Calculated properties

When La3SnN (P63/mmc) is calculated with DFT-r2SCAN, the unit cell volume (30 atoms) is 804.9 Å³.
We ran DFT-r2SCAN on CaBi2IrO8 (Cmmm) and found that its unit-cell volume is 328.1 Å³ and its number of formula units Z is 2.
When cubic Laves phase CaRh₂ is calculated with DFT-PBE, the cell volume (Z = 8) is 432.7 Å³.
When Ti3CN2 (P-3m1) is calculated with DFT-PBE, the unit cell volume is 58.73 Å³, the number of formula units Z is 1 and the volume per atom is 9.788 Å³.
When Mg₂SeSO₂ (#160) is calculated with AM05, the unit-cell volume (hexagonal axes, Z = 3) is 279.0 Å³.
We ran PET-OMAD-S (machine-learned potential) on BeCu₂GeSe₄ (#121) and found that its volume of the unit cell (Z = 2) is 319.0 Å³ and its volume per atom is 19.94 Å³.
When MnFePt₂ (#119) is calculated with AM05, the unit-cell volume (8 atoms) is 108.2 Å³.
We ran DFT-r2SCAN on GdY₆HfSi₈O₂₈ (#1) and found that its unit-cell volume is 562.8 Å³ and its number of atoms in the cell is 44.